First-principles data

Within r2SCAN+rVV10, InI in Cmcm is found to have an energy to give off solid I of 1.04 eV per I atom and a mass that the first step gives off as I of 52.5 %.